Calculated properties

1. orthorhombic Ti2ZrGe in No. 63: r2SCAN, harmonic ratio of the frequencies just above and just below the lowest phonon gap in r2SCAN (1 for a gapless spectrum) 1, E_ZPE (r2SCAN) 35.1 meV atom⁻¹, vibrational entropy S_vib at 298 K (r2SCAN) 116.8 J/(mol K)
2. monoclinic AlY5Si6O21 in No. 5: r2SCAN, harmonic ratio of the frequencies just above and just below the lowest phonon gap in r2SCAN (1 for a gapless spectrum) 1.21, E_ZPE (r2SCAN) 86.1 meV atom⁻¹, vibrational entropy S_vib at 298 K (r2SCAN) 525 J/(mol K)
3. ZnGaAsS in Pmn21: r2SCAN+rVV10, harmonic ratio of the frequencies just above and just below the lowest phonon gap in r2SCAN (1 for a gapless spectrum) 1, E_ZPE (r2SCAN) 36.7 meV atom⁻¹, vibrational entropy S_vib at 298 K (r2SCAN) 123.6 J/(mol K)
4. Sr3Nb2O7 in P42/mnm: r2SCAN, harmonic ratio of the frequencies just above and just below the lowest phonon gap in r2SCAN (1 for a gapless spectrum) 1, E_ZPE (r2SCAN) 55.0 meV atom⁻¹, vibrational entropy S_vib at 298 K (r2SCAN) 286 J/(mol K), harmonic ρc_v(298 K) from r2SCAN 2.432 MJ/(m³·K)